DFT results

r2SCAN+rVV10 gives non-crystalline Se50Te36Ge14 (remark: a learned potential made the glass; this method failed its lab check; its conductivities tend to be low) a vibrational thermal conductivity at 600 K in the Allen–Feldman model of 0.128 W/(m K).
r2SCAN+rVV10 predicts that non-crystalline HfO2-La2O3-ZrO2 (molar ratio 57.1:24.2:18.6) (remark: a learned potential made the glass; this method failed its lab check; its conductivities tend to be low) has a vibrational thermal conductivity at 600 K in the Allen–Feldman model of 0.889 W/(m K).
r2SCAN+rVV10 gives non-crystalline C91H9 (ρ = 2.375 g/cm³) (remark: a learned potential made the glass; this method failed its lab check; its conductivities tend to be low) a vibrational thermal conductivity at 600 K in the Allen–Feldman model of 2.59 W/(m K).
r2SCAN+rVV10 gives non-crystalline Te41Se36As23 (remark: a learned potential made the glass; this method failed its lab check; its conductivities tend to be low) a vibrational thermal conductivity at 600 K in the Allen–Feldman model of 0.135 W/(m K).
r2SCAN+rVV10 gives amorphous As5S50Te45 (remark: a learned potential made the glass; this method failed its lab check; its conductivities tend to be low) a vibrational thermal conductivity at 600 K in the Allen–Feldman model of 0.146 W/(m K).
r2SCAN+rVV10 gives non-crystalline Te77Sb12In11 (remark: a learned potential made the glass; this method failed its lab check; its conductivities tend to be low) a vibrational thermal conductivity at 600 K in the Allen–Feldman model of 0.147 W/(m K).
r2SCAN+rVV10 gives amorphous In16As7Se55Te22 (remark: a learned potential made the glass; this method failed its lab check; its conductivities tend to be low) a vibrational thermal conductivity at 100 K in the Allen–Feldman model of 0.139 W/(m K), a vibrational thermal conductivity at 150 K in the Allen–Feldman model of 0.146 W/(m K), a vibrational thermal conductivity at 200 K in the Allen–Feldman model of 0.149 W/(m K), a vibrational thermal conductivity at 250 K in the Allen–Feldman model of 0.150 W/(m K), a vibrational thermal conductivity at 400 K in the Allen–Feldman model of 0.152 W/(m K) and a vibrational thermal conductivity at 500 K in the Allen–Feldman model of 0.152 W/(m K).
r2SCAN+rVV10 predicts that amorphous Si45Al41Zr14 oxide (remark: a learned potential made the glass; this method failed its lab check; its conductivities tend to be low) has a vibrational thermal conductivity at 100 K in the Allen–Feldman model of 0.434 W/(m K), a vibrational thermal conductivity at 150 K in the Allen–Feldman model of 0.622 W/(m K), a vibrational thermal conductivity at 200 K in the Allen–Feldman model of 0.758 W/(m K), a vibrational thermal conductivity at 250 K in the Allen–Feldman model of 0.857 W/(m K), a vibrational thermal conductivity at 400 K in the Allen–Feldman model of 1.03 W/(m K) and a vibrational thermal conductivity at 500 K in the Allen–Feldman model of 1.09 W/(m K).
r2SCAN+rVV10 gives non-crystalline Bi2O3-TiO2-Nb2O5 (molar ratio 37.4:47.3:15.3) (remark: a learned potential made the glass; this method failed its lab check; its conductivities tend to be low) a vibrational thermal conductivity at 100 K in the Allen–Feldman model of 0.330 W/(m K), a vibrational thermal conductivity at 150 K in the Allen–Feldman model of 0.460 W/(m K), a vibrational thermal conductivity at 200 K in the Allen–Feldman model of 0.556 W/(m K), a vibrational thermal conductivity at 250 K in the Allen–Feldman model of 0.625 W/(m K), a vibrational thermal conductivity at 400 K in the Allen–Feldman model of 0.737 W/(m K) and a vibrational thermal conductivity at 500 K in the Allen–Feldman model of 0.772 W/(m K).
r2SCAN+rVV10 gives non-crystalline Ga2O3-In2O3-ZnO (33.3 mol% ZnO and 21.7 mol% In2O3, balance Ga2O3) (remark: a learned potential made the glass; this method failed its lab check; its conductivities tend to be low) a vibrational thermal conductivity at 100 K in the Allen–Feldman model of 0.456 W/(m K), a vibrational thermal conductivity at 150 K in the Allen–Feldman model of 0.595 W/(m K), a vibrational thermal conductivity at 200 K in the Allen–Feldman model of 0.687 W/(m K), a vibrational thermal conductivity at 250 K in the Allen–Feldman model of 0.750 W/(m K), a vibrational thermal conductivity at 400 K in the Allen–Feldman model of 0.848 W/(m K) and a vibrational thermal conductivity at 500 K in the Allen–Feldman model of 0.878 W/(m K).
r2SCAN+rVV10 predicts that amorphous Si95La5 oxide (remark: a learned potential made the glass; the cells have voids; this method failed its lab check; its conductivities tend to be low) has a vibrational thermal conductivity at 600 K in the Allen–Feldman model of 1.04 W/(m K).
r2SCAN+rVV10 gives non-crystalline N36Si64 (ρ = 2.550 g/cm³) (remark: a learned potential made the glass; this method failed its lab check; its conductivities tend to be low) a vibrational thermal conductivity at 100 K in the Allen–Feldman model of 0.434 W/(m K), a vibrational thermal conductivity at 150 K in the Allen–Feldman model of 0.633 W/(m K), a vibrational thermal conductivity at 200 K in the Allen–Feldman model of 0.765 W/(m K), a vibrational thermal conductivity at 250 K in the Allen–Feldman model of 0.853 W/(m K), a vibrational thermal conductivity at 400 K in the Allen–Feldman model of 0.985 W/(m K) and a vibrational thermal conductivity at 500 K in the Allen–Feldman model of 1.02 W/(m K).
r2SCAN+rVV10 predicts that non-crystalline H10N11Si79 (ρ = 2.283 g/cm³) (remark: a learned potential made the glass; this method failed its lab check; its conductivities tend to be low) has a vibrational thermal conductivity at 100 K in the Allen–Feldman model of 0.412 W/(m K), a vibrational thermal conductivity at 150 K in the Allen–Feldman model of 0.547 W/(m K), a vibrational thermal conductivity at 200 K in the Allen–Feldman model of 0.626 W/(m K), a vibrational thermal conductivity at 250 K in the Allen–Feldman model of 0.674 W/(m K), a vibrational thermal conductivity at 400 K in the Allen–Feldman model of 0.737 W/(m K) and a vibrational thermal conductivity at 500 K in the Allen–Feldman model of 0.754 W/(m K).
r2SCAN+rVV10 predicts that non-crystalline B47C7H5N41 (ρ = 2.951 g/cm³) (remark: a learned potential made the glass; this method failed its lab check; its conductivities tend to be low) has a vibrational thermal conductivity at 100 K in the Allen–Feldman model of 0.453 W/(m K), a vibrational thermal conductivity at 150 K in the Allen–Feldman model of 0.875 W/(m K), a vibrational thermal conductivity at 200 K in the Allen–Feldman model of 1.31 W/(m K), a vibrational thermal conductivity at 250 K in the Allen–Feldman model of 1.72 W/(m K), a vibrational thermal conductivity at 400 K in the Allen–Feldman model of 2.58 W/(m K) and a vibrational thermal conductivity at 500 K in the Allen–Feldman model of 2.93 W/(m K).
r2SCAN+rVV10 gives amorphous Si57C37H6 at 2.329 g/cm³ (remark: a learned potential made the glass; this method failed its lab check; its conductivities tend to be low) a vibrational thermal conductivity at 100 K in the Allen–Feldman model of 0.387 W/(m K), a vibrational thermal conductivity at 150 K in the Allen–Feldman model of 0.578 W/(m K), a vibrational thermal conductivity at 200 K in the Allen–Feldman model of 0.703 W/(m K), a vibrational thermal conductivity at 250 K in the Allen–Feldman model of 0.786 W/(m K), a vibrational thermal conductivity at 400 K in the Allen–Feldman model of 0.908 W/(m K) and a vibrational thermal conductivity at 500 K in the Allen–Feldman model of 0.944 W/(m K).
r2SCAN+rVV10 predicts that non-crystalline SnO2-GeO2-Ga2O3 (molar ratio 76.3:16.1:7.5) (remark: a learned potential made the glass; this method failed its lab check; its conductivities tend to be low) has a vibrational thermal conductivity at 600 K in the Allen–Feldman model of 0.873 W/(m K).
r2SCAN+rVV10 predicts that non-crystalline C61H6N5Si28 (ρ = 2.060 g/cm³) (remark: a learned potential made the glass; this method failed its lab check; its conductivities tend to be low) has a vibrational thermal conductivity at 600 K in the Allen–Feldman model of 1.03 W/(m K).
r2SCAN+rVV10 predicts that non-crystalline Ge22.22Sb22.22Se44.44Te11.11 (remark: a learned potential made the glass; this method failed its lab check; its conductivities tend to be low) has a vibrational thermal conductivity at 100 K in the Allen–Feldman model of 0.133 W/(m K), a vibrational thermal conductivity at 150 K in the Allen–Feldman model of 0.139 W/(m K), a vibrational thermal conductivity at 200 K in the Allen–Feldman model of 0.142 W/(m K), a vibrational thermal conductivity at 250 K in the Allen–Feldman model of 0.144 W/(m K), a vibrational thermal conductivity at 400 K in the Allen–Feldman model of 0.145 W/(m K) and a vibrational thermal conductivity at 500 K in the Allen–Feldman model of 0.146 W/(m K).
r2SCAN+rVV10 gives amorphous Hf69Nb25Bi6 oxide (remark: a learned potential made the glass; this method failed its lab check; its conductivities tend to be low) a vibrational thermal conductivity at 600 K in the Allen–Feldman model of 0.891 W/(m K).